{"formula": "V3Mo6Cr2", "sg": "C2/m", "xc": "r²SCAN", "maximum integrated spin magnetization within an atomic sphere [μB]": 2.11}
{"formula": "MgMn2P2O8", "sg": "Amm2", "xc": "r2SCAN+U", "maximum integrated spin magnetization within an atomic sphere [μB]": 4.17, "average spin splitting in the highest 1 eV of occupied states [eV]": 0.009, "average spin splitting within 1 eV above the conduction band minimum [eV]": 0.005, "energy of the most stable non-altermagnetic spin configuration with respect to the most stable altermagnetic one [meV per magnetic atom]": 0.6}
{"formula": "Cu4Pd3Mn", "sg": "I4/mmm", "xc": "r²SCAN", "maximum integrated spin magnetization within an atomic sphere [μB]": 4.11}
{"formula": "Hf2CoIr", "sg": "Fm-3m", "xc": "r²SCAN", "maximum integrated spin magnetization within an atomic sphere [μB]": 1.62}
{"formula": "AlWFe2", "sg": "Fm-3m", "xc": "r²SCAN", "maximum integrated spin magnetization within an atomic sphere [μB]": 1.86}
{"formula": "IrTlRbF6", "sg": "P-31c", "xc": "r²SCAN", "maximum integrated spin magnetization within an atomic sphere [μB]": 0.51}
{"formula": "CrMgF6", "sg": "P312", "xc": "r2SCAN+U", "maximum integrated spin magnetization within an atomic sphere [μB]": 1.64}
{"formula": "Sn6Mn4La", "sg": "I-42m", "xc": "r²SCAN", "maximum integrated spin magnetization within an atomic sphere [μB]": 3.39, "energy of the most stable non-altermagnetic spin configuration with respect to the most stable altermagnetic one [meV per magnetic atom]": -40}
{"formula": "La2CrO5", "sg": "Pnma", "xc": "r2SCAN+U", "maximum integrated spin magnetization within an atomic sphere [μB]": 1.57, "energy of the most stable non-altermagnetic spin configuration with respect to the most stable altermagnetic one [meV per magnetic atom]": -0.7}
{"formula": "Ca3Mo2O7", "sg": "Cmc21", "xc": "r2SCAN+U", "maximum integrated spin magnetization within an atomic sphere [μB]": 1.03, "average spin splitting in the highest 1 eV of occupied states [eV]": 0.011, "average spin splitting within 1 eV above the conduction band minimum [eV]": 0.014, "energy of the most stable non-altermagnetic spin configuration with respect to the most stable altermagnetic one [meV per magnetic atom]": 0.0}
{"formula": "Ba2LaFe3O9", "sg": "P-3m1", "xc": "r2SCAN+U", "maximum integrated spin magnetization within an atomic sphere [μB]": 3.77}
{"formula": "TiMnO3", "sg": "Cmcm", "xc": "r2SCAN+U", "maximum integrated spin magnetization within an atomic sphere [μB]": 4.00, "experiment": "TiMnO3 (I, R-3): ordered moment = 4.55 μB (for Mn, neutron diffraction)"}
{"formula": "Co2O5P", "sg": "C2/c", "xc": "r2SCAN+U", "maximum integrated spin magnetization within an atomic sphere [μB]": 2.93, "average spin splitting in the highest 1 eV of occupied states [eV]": 0.084, "average spin splitting within 1 eV above the conduction band minimum [eV]": 0.047, "energy of the most stable non-altermagnetic spin configuration with respect to the most stable altermagnetic one [meV per magnetic atom]": 21}
{"formula": "Ra2NiO6H6", "sg": "P21/c", "xc": "r2SCAN+U", "maximum integrated spin magnetization within an atomic sphere [μB]": 1.73, "average spin splitting in the highest 1 eV of occupied states [eV]": 0.012, "average spin splitting within 1 eV above the conduction band minimum [eV]": 0.011, "energy of the most stable non-altermagnetic spin configuration with respect to the most stable altermagnetic one [meV per magnetic atom]": 0.2}
{"formula": "6H-perovskite Ru2CeBa3O9", "xc": "r²SCAN", "maximum integrated spin magnetization within an atomic sphere [μB]": 0.78, "average spin splitting in the highest 1 eV of occupied states [eV]": 0.001, "average spin splitting within 1 eV above the conduction band minimum [eV]": 0.001, "energy of the most stable non-altermagnetic spin configuration with respect to the most stable altermagnetic one [meV per magnetic atom]": -6.5}
{"formula": "Ga4MnY", "sg": "Pmma", "xc": "r²SCAN", "maximum integrated spin magnetization within an atomic sphere [μB]": 2.66}
{"formula": "Pd4Mn", "sg": "I4/m", "xc": "r²SCAN", "maximum integrated spin magnetization within an atomic sphere [μB]": 4.21}
{"formula": "SnPd6Ni", "sg": "P4/mmm", "xc": "r²SCAN", "maximum integrated spin magnetization within an atomic sphere [μB]": 1.23}